Calculated properties

1. Y₄Ti₃SnO₁₄ (space group R3̄m, No. 166): r²SCAN net magnetic moment 0.00 μB/formula unit
2. Ti₄Ge₂N₃ (space group P3̄m1, No. 164): r²SCAN net magnetic moment 0.00 μB/formula unit
3. SnGe₂I₆ (space group R3̄, No. 148): r²SCAN+rVV10 net magnetic moment 0.00 μB/formula unit
4. Mg16Hf15CoB64 (space group P6/mmm): r²SCAN (remark: the magnetic order is undecided) net magnetic moment 2.57 μB/formula unit
5. Cd₃IrO₆ (space group P2₁/c, No. 14): r²SCAN net magnetic moment 0.00 μB/formula unit
6. ZrTi₂O₆ (space group P1, No. 1): r²SCAN net magnetic moment 0.00 μB/formula unit
7. SrCu₂Se₂ (space group Pnma, No. 62): r²SCAN net magnetic moment 0.00 μB/formula unit
8. SnV₂CS₂ (space group P3̄m1, No. 164): GGA-PBEsol net magnetic moment 0.00 μB/formula unit